First-principles data

GGA-PBEsol predicts that orthorhombic Pb2TiZrO6 in Amm2, #38 has a volume of the conventional unit cell of 269.1 Å³ and a number of formula units Z of 2.

optB88-vdW predicts that cubic Ag3AuCl4 in P-43m, #215 has a unit cell volume (8 atoms) of 220.1 Å³.

r²SCAN predicts that cubic LiGdAuAl in F-43m, #216 has a volume of the conventional unit cell (16 atoms) of 302.4 Å³ and a volume per atom of 18.90 Å³.

GGA-PBEsol predicts that tetragonal Y2AlN3 in I4/mmm, #139 has a unit cell volume (Z = 2) of 153.3 Å³.

PET-MAD-S 1.6 (machine-learned potential) predicts that orthorhombic Sn9Si3O16 in C222, #21 has a cell volume of 803.7 Å³ and a number of formula units Z of 2.

r²SCAN+rVV10 predicts that monoclinic SrSb2SeF in C2/m, #12 has a volume of the conventional unit cell of 506.4 Å³ and a number of atoms in the cell of 20.

LDA predicts that tetragonal PtNi2 in I4/mmm, #139 has a volume of the unit cell of 70.71 Å³, a number of atoms in the cell of 6 and a volume per atom of 11.78 Å³.

BLYP+D3(BJ) gives monoclinic Mg2CdHgZnS5 in Cm, #8 a cell volume (20 atoms) of 456.1 Å³.

GGA-PBE predicts that orthorhombic Na5Co2H13 in Amm2, #38 has a cell volume of 395.6 Å³, a number of atoms in the cell of 40 and a volume per atom of 9.890 Å³.

AM05 gives cubic Ba2AgSb in Fm-3m, #225 a unit cell volume of 553.2 Å³ and a number of atoms in the cell of 16.

r²SCAN gives monoclinic Rh2AsSb in P2_1/c, #14 a conventional cell volume of 274.3 Å³ and a number of formula units Z of 4.

r²SCAN predicts that omega-phase Ti has a unit-cell volume of 51.04 Å³ and a number of atoms in the cell of 3.

r²SCAN predicts that trigonal InVMo2Se6 in P3m1, #156 has a unit cell volume (Z = 1) of 222.4 Å³.

PBE+U gives orthorhombic Ag2InVF7 in Imma, #74 a volume of the unit cell (Z = 4) of 684.2 Å³.

HSE predicts that orthorhombic Zn3STe2 in Imm2, #44 has a conventional cell volume (12 atoms) of 308.4 Å³ and a volume per atom of 25.70 Å³.

r²SCAN+rVV10 gives orthorhombic Tl2PdBr2Cl2 in Cmmm, #65 a unit cell volume (Z = 2) of 435.8 Å³ and a volume per atom of 31.13 Å³.

r²SCAN predicts that Cu2InAlSe4 in Aem2 has a unit cell volume of 740.4 Å³ and a number of formula units Z of 4.

r²SCAN predicts that AcFeN3 in C2/m has a unit-cell volume of 341.0 Å³ and a number of atoms in the cell of 20.

SCAN+rVV10 predicts that tetragonal Cu2MgSiTe4 in I-42m, #121 has a unit cell volume (Z = 2) of 434.7 Å³.

PET-OMat-S (machine-learned potential) predicts that hexagonal CdSe in P6_3/mmc, #194 has a unit-cell volume of 96.25 Å³ and a number of formula units Z of 2.

r²SCAN+rVV10 predicts that KSb2Se4 in P-1 has a unit-cell volume of 408.0 Å³, a number of formula units Z of 2 and a volume per atom of 29.14 Å³.

LDA predicts that tetragonal ZnAg in P4/nmm, #129 has a cell volume V (Z = 2) of 58.47 Å³.

HSE06+D3 gives cubic CSe2 in Pa-3, #205 a unit cell volume (Z = 4) of 414.1 Å³ and a volume per atom of 34.51 Å³.

r²SCAN predicts that orthorhombic Ba2CdF6 in Immm, #71 has a unit-cell volume of 312.1 Å³ and a number of atoms in the cell of 18.

HSE gives monoclinic Sr4Zn2N2AsP in Pm, #6 a cell volume (Z = 1) of 223.2 Å³.

GGA-PBEsol gives Mn2FeNi in Cm a unit cell volume of 81.28 Å³ and a number of formula units Z of 2.

r²SCAN gives tetragonal Sc2PdCu2 in I4/mmm, #139 a volume of the unit cell (Z = 2) of 160.8 Å³ and a volume per atom of 16.08 Å³.

GGA-PBEsol predicts that hcp Mg in P6_3/mmc, #194 has a unit cell volume (2 atoms) of 44.77 Å³ and a volume per atom of 22.38 Å³.

GGA-PBE predicts that orthorhombic DyMnSi3 in Cmmm, #65 has a unit cell volume (Z = 4) of 341.2 Å³.

LDA predicts that cubic SiH4 in I-43m, #217 has a unit cell volume of 108.8 Å³ and a number of atoms in the cell of 10.

HSE12 gives rhombohedral Ge3Si in R3m, #160 a conventional cell volume (hexagonal axes) of 263.2 Å³ and a number of formula units Z of 3.

GGA-PBE gives AuInSn in P3m1 a unit cell volume of 75.56 Å³, a number of atoms in the cell of 3 and a volume per atom of 25.19 Å³.